Calculated properties

According to r2SCAN+rVV10, HgZn2S3 [Imm2] has a modulus of rigidity (G) of 27 GPa and a Young modulus of 71 GPa. At the DFT-r2SCAN level, NiIrSe6 [P-1] shows an average net Bader charge per Ni atom of 0.40 e, an average net Bader charge per Ir atom of 0.26 e and an average net Bader charge per Se atom of -0.11 e. According to DFT-r2SCAN, Ba2PtAu3Ge4 [P-4m2] has a mean atoms-in-molecules (AIM) basin volume for Ba of 24.8 Å³, a mean atoms-in-molecules (AIM) basin volume for Pt of 24.3 Å³, a mean atoms-in-molecules (AIM) basin volume for Au of 25.0 Å³ and a mean atoms-in-molecules (AIM) basin volume for Ge of 18.7 Å³. At the r2SCAN with HSE06 band edges level, Cr on Cu's site in Cu3POSe3 [Cm] (site 4b at 0.17 0.28 0.59) shows a ZPL of the conduction-band-to-defect transition (initial charge state +1) of 0.66 eV, a Franck-Condon shift d_FC for capture of an electron by a center of charge +1 of 0.17 eV, a mean energy of the phonons coupled to electron capture by a center of charge +1 of 43 meV, a classical electron capture barrier ΔE_b (initial charge +1) of 0.36 eV, a vertical emission energy for radiative electron capture by the +1 state of 0.49 eV and a photoluminescence linewidth at 300 K for recombination of a conduction-band electron with the defect in charge state +1 of 0.24 eV. At the r2SCAN+U level, Cr2P4O13 [P21/c] shows a √⟨u²⟩ per Cartesian component for Cr at 0 K of 0.036 Å, a √⟨u²⟩ per Cartesian component for P at 0 K of 0.038 Å and a √⟨u²⟩ per Cartesian component for O at 0 K of 0.057 Å. At the r2SCAN shifted to the HSE06 gap level, La3AmZr4O14 [R-3m] shows a refractive index n (λ → ∞) of 1.95, an optical permittivity ε_opt of 3.82, a RI at 589 nm of 1.98, a birefringence in the long-wavelength limit of 0.008, an optical anisotropy Δn (589 nm) of 0.008 and a reciprocal dispersive power of 52. At the DFT-r2SCAN level, Pt2CuAg [R3m] shows a density of states at the Fermi energy including spin-orbit interaction of 0.42 per eV per atom. At the DFT-PBEsol level, Hf2Co6C [Fm-3m] (magnetic ordering: ferromagnetic) shows an average volume per atom of 11.2 Å3/atom. At the DFT-r2SCAN level, Y4ZnS2 [Cmcm] shows an electrical resistivity due to phonon scattering at 300 K in the direction of highest conductivity, calculated with r²SCAN of 61.43 μΩ·cm, a r2SCAN electrical resistivity anisotropy ratio (max/min) of 2.80, a r2SCAN electron-phonon resistivity at 77 K in the Ziman approximation of 17.75 μΩ·cm, a temperature coefficient of resistivity (TCR) due to electron-phonon scattering at 300 K, calculated with r2SCAN of 0.356 % per K, an electron transport lifetime τ_tr at 300 K (Drude model, r2SCAN) of 8.0 fs and an unscreened plasma frequency ω_p from the r²SCAN functional of 2.48 eV. At the DFT-r2SCAN level, BaYPd2As2 [P-3m1] shows a DOS-weighted average of E − E_F over occupied As 4s states of -10.87 eV, a number of 4p electrons per arsenic atom in filled states of 4.1 and a DOS-weighted average of E − E_F over occupied As 4p states of -2.72 eV. According to r2SCAN + SOC, HfNb3Co8 [P3m1] has a hafnium orbital moment m_orb for S ∥ c of -0.019 Bohr magnetons. At the DFT-r2SCAN level, Ti2CP [P63/mmc] shows a calculated band gap of 0.00 eV. According to r2SCAN+U, Mg2ScUO6 [R3] has a number of 3d electrons per scandium atom in filled states of 1.2, a barycentre of the filled part of the Sc 3d band referenced to the valence band edge E_v of -3.55 eV, a number of 6d electrons per uranium atom in filled states of 1.6, a barycentre of the filled part of the U 6d band referenced to the valence band edge E_v of -4.29 eV, a number of 5f electrons per uranium atom in filled states of 2.6 and a barycentre of the filled part of the U 5f band referenced to the valence band edge E_v of -1.61 eV. At the DFT-r2SCAN level, NdFe2Ge2 [I4/mmm] shows an ε_1 at 633 nm of 0.25 and an imaginary relative permittivity (2nk) at 633 nm of 14. At the r2SCAN with HSE06 band edges level, a phosphorus-on-cadmium antisite defect (PCd) in CdSiP2 chalcopyrite shows a number of unpaired electrons in the +3 charge state of 0.00, a number of unpaired electrons in the +2 charge state of 1, a number of unpaired electrons in the +1 charge state of 0.00, a number of unpaired electrons in the 0 charge state of 1 and a number of unpaired electrons in the -1 charge state of 0.00. At the DFT (LDA) level, Ca3InO [Pm-3m] shows an average volume per atom of 21.3 Å3/atom. At the DFT-r2SCAN level, Y2CdGe2 [P4/mbm] shows an electric field gradient V_zz at Y of 3.54 ×10²¹ V/m², an Y quadrupolar asymmetry parameter η_Q of 0.94, an electric field gradient V_zz at Cd of -3.73 ×10²¹ V/m², a Cd quadrupolar asymmetry parameter η_Q of 0.00, an electric field gradient V_zz at Ge of -11.4 ×10²¹ V/m² and a Ge quadrupolar asymmetry parameter η_Q of 0.38. According to DFT-r2SCAN, Fe4ZnAl5 [Pmmm] has a logarithmic volume derivative of the magnetic moment of 1.35 and a B of 124 GPa. At the r2SCAN50 level, KBa2O6Cl [R-3m] shows a calculated min. direct gap of 7.601 eV and a median photon energy of the optical transitions of 15.97 eV. At the PET-MAD-S 1.6 (machine-learned potential) level, SrCa2SSe2 [Immm] ((001) in-plane biaxial strain of -3.6%, no out-of-plane cell relaxation) (remark: without LO-TO splitting) shows a top zone-centre optical mode of 267 cm⁻¹. According to TM, the (311) surface of PtGe2 [Fm-3m] (9.0 Å film) has a workfunction of 4.72 eV. According to DFT-r2SCAN, MnPd6Zn5 [Cmmm] has an average net Bader charge per Mn atom of 0.89 e, an average net Bader charge per Pd atom of -0.52 e and an average net Bader charge per Zn atom of 0.45 e. According to r2SCAN+rVV10, BaIn2As2 [P2/m] (temperature: 600 K) has a lattice thermal conductivity along the a axis within a single 100 nm grain of 0.97 W m-1 K-1, a grain-interior phonon thermal conductivity parallel to b at 100 nm grain size of 1.4 W m-1 K-1 and a κ_L ∥ c (within one 100 nm grain) of 0.89 W m-1 K-1. At the DFT-r2SCAN level, Sr2CuF8 [P-1] shows a bulk modulus B of 36 GPa. At the GW (G₀W₀@r2SCAN) level, tetragonal BaMoO4 (start: r²SCAN) shows a calculated band gap of 6.61 eV. Experiment gives it an optical gap of 4.47 eV (scheelite, powder, ball-milled 30 min at 850 rpm, crystallite size 27 nm, UV-Vis absorption). At the DFT-r2SCAN level, Pr4Si3S12 [R3c] shows an in-plane (ab) electron effective mass of 14 m0 and a c-axis electron effective mass of 0.67 m0. According to DFT-r2SCAN, PrPt3B [P4mm] has a highest phonon energy ħω_max of 72 meV. According to DFT-r2SCAN, Y4PtSe3 [I4/mmm] has a mean imaginary part of the interband dielectric function from 800 to 2500 nm of 14. At the DFT-r2SCAN level, Ti2Nb2Mo3 [C2/m] shows an ε″ (interband, 0.5 eV) of 114, an ε″ (interband, 0.75 eV) of 77, an ε″ (interband, 1 eV) of 55, an ε″ (interband, 1.25 eV) of 40, an ε″ (interband, 1.5 eV) of 36 and an ε″ (interband, 2 eV) of 27. According to DFT-r2SCAN, BaRuGe3 [I4mm] has a position of the reflectivity dip of 460 nm and a R at the reflectance dip of 38 %. According to DFT-r2SCAN, MgPt [P213] has a crystallographic density D_x of 11.36 g/cm3, a formation energy with respect to competing phases of 162 meV/atom, a cohesive energy per atom of 4.45 eV atom⁻¹ and a total density of states (TDOS) at E_F of 0.38 per eV per atom. At the DFT-r2SCAN level, TiPd8 [I4/mmm] shows an electric field gradient V_zz at Ti of -0.21 ×10²¹ V/m², a Ti quadrupolar asymmetry parameter η_Q of 0.00, a modulus of the titanium nuclear quadrupole coupling e²Qq/h of 1.26 MHz and a maximum titanium nuclear quadrupole resonance (NQR) frequency of 0.271 MHz.